{"formula": "NiPdSi2", "sg": "Pmn21", "xc": "DFT-PBEsol", "unit cell volume (8 atoms) [Å³]": 106.1}
{"formula": "Bi2Na4Te", "sg": "C2/m", "xc": "r2SCAN+rVV10", "volume of the conventional unit cell (Z = 2) [Å³]": 416.2}
{"formula": "ZnPdRuCa2", "sg": "Imm2", "xc": "DFT-r2SCAN", "conventional cell volume (Z = 2) [Å³]": 207.0}
{"formula": "RuFe2Cl6", "sg": "C2/m", "xc": "r2SCAN+rVV10", "cell volume (18 atoms) [Å³]": 369.4}
{"formula": "Rb3TlF4", "sg": "Pm-3m", "xc": "DFT-r2SCAN", "unit-cell volume [Å³]": 178.4, "number of formula units Z": 1}
{"formula": "Li2MoO4", "sg": "R-3", "xc": "DFT-r2SCAN", "volume of the unit cell (hexagonal axes) [Å³]": 1691, "number of formula units Z": 18}
{"formula": "In2AgCl7", "sg": "R-3m", "xc": "SevenNet-0 (machine-learned potential)", "unit cell volume (hexagonal axes) [Å³]": 755.9, "number of formula units Z": 3, "volume per atom [Å³]": 25.20}
{"formula": "RuY2Ca", "sg": "P4/mmm", "xc": "r2SCAN+rVV10", "unit cell volume [Å³]": 112.7, "number of atoms in the cell": 4}